In1 Sb1 Te3 (space group P3m1); LDA; unit-cell volume (Z = 1) 153.7 Å³
Au3 Si1 Sr2 (space group Pmm2); rMS-RPBEl; cell volume 152.8 Å³; number of atoms in the cell 6
Au4 Ba1 Ca2 (space group Immm); PBE; cell volume 382.3 Å³; number of formula units Z 2
Br1 Hg2 In1 (space group Cmcm); r2SCAN+rVV10; unit cell volume 452.3 Å³; number of formula units Z 4; volume per atom 28.27 Å³
B2 P1 Sb1 (space group I-42d); r2SCAN; conventional cell volume 232.0 Å³; number of formula units Z 4
Cd1 Ir1 Ni1 Pb1 (space group F-43m); PBEsol; volume of the conventional unit cell 265.8 Å³; number of atoms in the cell 16
Na2 Pb1 Sr1 (space group Pnma); r2SCAN; conventional cell volume 543.2 Å³; number of formula units Z 4
Ag5 Pt3 (space group Cmmm); r2SCAN; cell volume 262.2 Å³; number of atoms in the cell 16
Ge1 Nb2 Si3 W2 (space group Pmm2); BLYP (remark: doubtful: it relaxed to a cell whose proportions differ from the given one's by over 8%); volume of the conventional unit cell 134.1 Å³; number of formula units Z 1
Cd1 Hg1 Mg2 S5 Zn1 (space group Cm); PBEsol; cell volume (20 atoms) 454.7 Å³
Ag6 Cu1 (space group Immm); HSE06; unit cell volume (Z = 2) 237.9 Å³
Ta2 Tl1 (space group I4/mmm); MS1; unit cell volume 114.8 Å³; number of formula units Z 2
C1 Co4 N1 (space group Fdd2); r2SCAN; unit cell volume (48 atoms) 429.8 Å³
Ta3 W5 (space group Pmmm); PBEsol; unit cell volume (8 atoms) 130.0 Å³
Na2CuAsS4 (space group I-42m); PET-OMat-S (machine-learned potential); unit cell volume (16 atoms) 374.5 Å³
Cl6 Hg1 In2 Np1 (space group R3); r2SCAN+U; unit cell volume (hexagonal axes, Z = 3) 1109 Å³
MgCd3O4 (space group I4/mmm); MACE-MPA-0 (machine-learned potential); volume of the unit cell (16 atoms) 203.6 Å³; volume per atom 12.73 Å³
fcc Pa; r2SCAN; unit cell volume 100.5 Å³; number of atoms in the cell 4
Ca2 Hf2 O3 S3 (space group Fmm2); PET-OMat-S (machine-learned potential); volume of the unit cell 715.4 Å³; number of atoms in the cell 40
As1 O1 Rh1 (space group Pca2_1); r2SCAN+rVV10; cell volume V (Z = 4) 157.8 Å³; volume per atom 13.15 Å³
Fe1 Nb1 O4 (space group C2/m); r2SCAN+U; volume of the conventional unit cell 307.4 Å³; number of atoms in the cell 24
Ge2 Pb3 S3 Se2 (space group R3m); OFR2; unit cell volume (hexagonal axes, 30 atoms) 728.3 Å³; volume per atom 24.28 Å³
Br6 I2 Np1 Rb1 (space group P-1); r2SCAN+rVV10; unit cell volume 373.1 Å³; number of atoms in the cell 10
Pt (space group Fm-3m); PBE; cell volume (4 atoms) 62.47 Å³
Ge2 Mn1 Mo1 (space group P2_1); MACE-MPA-0 (machine-learned potential); conventional cell volume (Z = 2) 118.9 Å³; volume per atom 14.87 Å³
Ca2 O6 Os1 Y1 (space group P2_1/c); r2SCAN; conventional cell volume (Z = 2) 256.6 Å³
La1 O3 Sc1 (space group C2/m); CHGNet 0.3.0 (machine-learned potential); volume of the unit cell (20 atoms) 286.0 Å³; volume per atom 14.30 Å³
Bi18 In5 O1 Zr30 (space group P-31m); r2SCAN; volume of the conventional unit cell 1234 Å³; number of formula units Z 1
Cu1 In1 O6 Si2 (space group R32); SevenNet-0 (machine-learned potential); volume of the unit cell (hexagonal axes, 30 atoms) 272.7 Å³; volume per atom 9.089 Å³
Hg1 Mg5 S3 Se3 (space group P3m1); HSE06; cell volume (12 atoms) 300.4 Å³
Al2 Ga2 O8 Sn1 (space group C2/m); r2SCAN; conventional cell volume 289.5 Å³; number of atoms in the cell 26; volume per atom 11.14 Å³
Au3 Cu2 (space group Fmmm); HSE06; volume of the conventional unit cell 307.4 Å³; number of formula units Z 4